CaMg4Cu2 (Cmmm) by r²SCAN → average QTAIM charge of Ca 1.39 e, average QTAIM charge of Mg 0.85 e, average QTAIM charge of Cu -2.40 e